DFT-PBEsol run on Ti3C2N (Immm) finished: unit cell volume = 116.3 Å³, number of atoms in the cell = 12